[r2SCAN with HSE06 band edges] CaAu2O4 (No. 88), calcium-site lithium, host decomposition products as atomic reservoirs (remark: further charges may be stable): defect formation energy ΔH_D,q (q = 0, E_F = E_V) = 3.01 eV, defect formation energy ΔH_D,q (q = -1, E_F = E_V) = 3.67 eV
[r2SCAN+rVV10 with HSE06 band edges] L-SbOF (No. 62), hydrogen interstitial, under the most favorable growth conditions for the defect: defect formation energy ΔH_D,q (q = +1, E_F = E_V) = -0.88 eV, defect formation energy ΔH_D,q (q = -1, E_F = E_V) = 4.03 eV
[r2SCAN with HSE06 band edges] rutile SnO2 (P42/mnm), interstitial H, in the growth that favours it most: defect formation energy ΔH_D,q (q = +1, E_F = E_V) = -1.88 eV, defect formation energy ΔH_D,q (q = 0, E_F = E_V) = 0.94 eV
[r2SCAN with HSE06 band edges] BiB3O6 (No. 29), oxygen self-interstitial, under the most favorable growth conditions for the defect: defect formation energy ΔH_D,q (q = +2, E_F = E_V) = 1.16 eV, defect formation energy ΔH_D,q (q = +1, E_F = E_V) = 2.85 eV, defect formation energy ΔH_D,q (q = 0, E_F = E_V) = 4.20 eV, defect formation energy ΔH_D,q (q = -1, E_F = E_V) = 7.53 eV, defect formation energy ΔH_D,q (q = -2, E_F = E_V) = 11.19 eV
[r2SCAN with HSE06 band edges] ErBi2O4Cl (No. 123), bismuth vacancy, under the most favorable growth conditions for the defect (remark: further charges may be stable): defect formation energy ΔH_D,q (q = +3, E_F = E_V) = 2.23 eV, defect formation energy ΔH_D,q (q = +2, E_F = E_V) = 2.33 eV, defect formation energy ΔH_D,q (q = +1, E_F = E_V) = 3.10 eV, defect formation energy ΔH_D,q (q = 0, E_F = E_V) = 4.21 eV, defect formation energy ΔH_D,q (q = -1, E_F = E_V) = 5.61 eV, defect formation energy ΔH_D,q (q = -2, E_F = E_V) = 6.32 eV
[r2SCAN with HSE06 band edges] wolframite InNbO4, hydrogen interstitial, under the most favorable growth conditions for the defect (remark: further charges may be stable): defect formation energy ΔH_D,q (q = +1, E_F = E_V) = -2.46 eV, defect formation energy ΔH_D,q (q = 0, E_F = E_V) = 1.69 eV, defect formation energy ΔH_D,q (q = -1, E_F = E_V) = 6.77 eV
[r2SCAN with HSE06 band edges] Mg3P2 (No. 206), phosphorus vacancy, 8a site at x = 0, y = 0, z = 0, growth conditions giving the lowest defect formation energy: defect formation energy ΔH_D,q (q = +3, E_F = E_V) = -1.20 eV, defect formation energy ΔH_D,q (q = +2, E_F = E_V) = -0.73 eV, defect formation energy ΔH_D,q (q = +1, E_F = E_V) = -0.01 eV, defect formation energy ΔH_D,q (q = 0, E_F = E_V) = 2.15 eV, defect formation energy ΔH_D,q (q = -1, E_F = E_V) = 4.68 eV
[r2SCAN with HSE06 band edges] NZP-type RbZr2(PO4)3, zirconium-site scandium, under the most favorable growth conditions for the defect (remark: further charges may be stable): defect formation energy ΔH_D,q (q = 0, E_F = E_V) = 1.55 eV, defect formation energy ΔH_D,q (q = -1, E_F = E_V) = 3.08 eV
[r2SCAN with HSE06 band edges] tetragonal double perovskite Ba2YTaO6, oxygen-site fluorine, 8h position, fractional coordinates 0.24, 0.29, 0, optimal growth conditions for forming this defect (remark: further charges may be stable): defect formation energy ΔH_D,q (q = +1, E_F = E_V) = -3.39 eV, defect formation energy ΔH_D,q (q = 0, E_F = E_V) = 1.49 eV
[r2SCAN with HSE06 band edges] CoSbS (No. 61), hydrogen interstitial, under the most favorable growth conditions for the defect: defect formation energy ΔH_D,q (q = +1, E_F = E_V) = 1.02 eV, defect formation energy ΔH_D,q (q = 0, E_F = E_V) = 2.01 eV, defect formation energy ΔH_D,q (q = -1, E_F = E_V) = 3.05 eV
[r2SCAN+rVV10 with HSE06 band edges] W3Te2Se4 (P-6m2), Te vacancy, in the growth that favours it most: defect formation energy ΔH_D,q (q = +1, E_F = E_V) = 1.75 eV, defect formation energy ΔH_D,q (q = 0, E_F = E_V) = 1.58 eV, defect formation energy ΔH_D,q (q = -1, E_F = E_V) = 2.77 eV, defect formation energy ΔH_D,q (q = -2, E_F = E_V) = 4.05 eV
[r2SCAN+rVV10 with HSE06 band edges] CdS (No. 186), cadmium-site silver, 2b site (1/3, 2/3, 0.25), under the growth conditions most favorable for the defect (remark: further charges may be stable): defect formation energy ΔH_D,q (q = 0, E_F = E_V) = 0.82 eV, defect formation energy ΔH_D,q (q = -1, E_F = E_V) = 1.79 eV
[r2SCAN with HSE06 band edges] RbZn(HSeO3)2Cl (No. 13), rubidium vacancy, under the most favorable growth conditions for the defect (remark: further charges may be stable): defect formation energy ΔH_D,q (q = 0, E_F = E_V) = 2.12 eV, defect formation energy ΔH_D,q (q = -1, E_F = E_V) = 3.40 eV
[r2SCAN with HSE06 band edges] PrHo3S6 (No. 11), sulfur vacancy, Wyck. 2e, frac. coords 0.48 0.25 0.11, defect's lowest-energy growth limit (remark: further charges may be stable): defect formation energy ΔH_D,q (q = +2, E_F = E_V) = -1.72 eV, defect formation energy ΔH_D,q (q = +1, E_F = E_V) = -0.09 eV, defect formation energy ΔH_D,q (q = 0, E_F = E_V) = 1.66 eV
[r2SCAN with HSE06 band edges] CsK2Ho(PO4)2 (No. 164), oxygen-site nitrogen, Wyckoff 6i, x = 0.18, y = 0.82, z = 0.66, growth conditions giving the defect its lowest formation energy: defect formation energy ΔH_D,q (q = +1, E_F = E_V) = 0.87 eV, defect formation energy ΔH_D,q (q = 0, E_F = E_V) = 2.05 eV, defect formation energy ΔH_D,q (q = -1, E_F = E_V) = 4.77 eV
[r2SCAN+rVV10 with HSE06 band edges] ZrS2 (P63mc), Hf on Zr's site, in the growth that favours it most: defect formation energy ΔH_D,q (q = 0, E_F = E_V) = 0.00 eV
[r2SCAN with HSE06 band edges] Ca4GeN4 (No. 14), nitrogen-site carbon, Wyck. 4e, frac. coords 0.4 0.52 0.61, defect's lowest-energy growth limit (remark: further charges may be stable): defect formation energy ΔH_D,q (q = +1, E_F = E_V) = 1.48 eV, defect formation energy ΔH_D,q (q = 0, E_F = E_V) = 3.24 eV, defect formation energy ΔH_D,q (q = -1, E_F = E_V) = 4.89 eV
[r2SCAN with HSE06 band edges] scheelite-type YVO4 (No. 88), oxygen-site chlorine, under the most favorable growth conditions for the defect (remark: further charges may be stable): defect formation energy ΔH_D,q (q = +1, E_F = E_V) = -1.21 eV, defect formation energy ΔH_D,q (q = 0, E_F = E_V) = 1.72 eV
[r2SCAN with HSE06 band edges] kotoite (Mg3(BO3)2), oxygen-site chlorine, 8h position, fractional coordinates 0.2, 0.7, 0.36, optimal growth conditions for forming this defect: defect formation energy ΔH_D,q (q = +1, E_F = E_V) = -1.16 eV, defect formation energy ΔH_D,q (q = 0, E_F = E_V) = 4.18 eV, defect formation energy ΔH_D,q (q = -1, E_F = E_V) = 8.97 eV
[r2SCAN+rVV10 with HSE06 band edges] TaI2Cl2 (No. 71), chlorine-site selenium, host decomposition products as atomic reservoirs: defect formation energy ΔH_D,q (q = +1, E_F = E_V) = 0.92 eV, defect formation energy ΔH_D,q (q = 0, E_F = E_V) = 1.46 eV, defect formation energy ΔH_D,q (q = -1, E_F = E_V) = 2.60 eV
[r2SCAN+rVV10 with HSE06 band edges] K6Na3GaSb4 (No. 194), sodium-on-gallium antisite defect, under the most favorable growth conditions for the defect: defect formation energy ΔH_D,q (q = +2, E_F = E_V) = 1.38 eV, defect formation energy ΔH_D,q (q = +1, E_F = E_V) = 1.32 eV, defect formation energy ΔH_D,q (q = 0, E_F = E_V) = 1.51 eV, defect formation energy ΔH_D,q (q = -1, E_F = E_V) = 2.01 eV, defect formation energy ΔH_D,q (q = -2, E_F = E_V) = 3.32 eV
[r2SCAN+rVV10 with HSE06 band edges] Ag2CdSiTeSe3 (No. 8), hydrogen interstitial, under the most favorable growth conditions for the defect: defect formation energy ΔH_D,q (q = +1, E_F = E_V) = 0.96 eV, defect formation energy ΔH_D,q (q = -1, E_F = E_V) = 2.50 eV
[r2SCAN+rVV10 with HSE06 band edges] BaAg2SnSe4 (No. 23), hydrogen interstitial, under the most favorable growth conditions for the defect: defect formation energy ΔH_D,q (q = +1, E_F = E_V) = 1.81 eV, defect formation energy ΔH_D,q (q = 0, E_F = E_V) = 1.72 eV, defect formation energy ΔH_D,q (q = -1, E_F = E_V) = 1.76 eV, defect formation energy ΔH_D,q (q = -2, E_F = E_V) = 2.98 eV, defect formation energy ΔH_D,q (q = -3, E_F = E_V) = 3.79 eV
[r2SCAN with HSE06 band edges] Cd2SnGeP4 (I-4), Li on Cd's site, site 2c at 0 0.5 0.25, in the growth that favours it most: defect formation energy ΔH_D,q (q = 0, E_F = E_V) = 1.10 eV, defect formation energy ΔH_D,q (q = -1, E_F = E_V) = 1.13 eV